Calculated properties

Formula  Space group  Functional  Enthalpy of formation [eV/atom]
monoclinic Pb3CdSe4 (lead cadmium selenide)  C2/m  DFT (r2SCAN)  -0.7